Computed values

DFT (r2SCAN) gives PaFeH6 (R-3m) a n(H 1s) per atom summed over filled states of 1.0 and a VBM-referenced center of mass of the occupied H 1s partial DOS of -5.36 eV.

MACE-MPA-0 (machine-learned potential) gives SbAl4PAs4 (Imm2) (remark: without LO-TO splitting) a maximum zone-center phonon frequency (no LO-TO splitting) of 403 1/cm.